Calculated properties

trigonal BiPtBaO6 [#149] was studied in WC (remark: doubtful: it includes the strain energy of another functional's geometry), where its formation energy from the elements equals -1.25 eV atom⁻¹.